DFT results

Compound & Space group & Theory & Remark & M_tot [μB per formula unit] \\
\hline
VMoO₃F₂ & Cmcm & PBE+U & another spin order may be lower & 3.00 \\
Gd-Ni-Ga compound GdNi₂Ga & Pmma & r²SCAN & the magnetic order is undecided & 0.00 \\
Zr9O10 & Amm2 & r²SCAN & - & 0.00 \\
CaZrP2 & P-3m1 & r²SCAN & - & 0.00 \\